Simulation summary

We ran r2SCAN on Zr2Mn3Ga (P63/mmc, #194) and found that its total spin moment per formula unit is 0.00 μB.